Crystal	Space group	Method	Monolayer work function [eV]	net moment μ_net of the free-standing layer [μB per formula unit]	out-of-plane distance between a layer's outermost nuclei [Å]	Layer strain upon isolation from the bulk [%]	Repeat distance per layer in the bulk [Å]	Shortest interlayer contact distance d_min [Å]
rhombohedral ZnPt3O8	R-3m	r2SCAN+rVV10	7.37	2	1.94	-0.4	4.16	2.89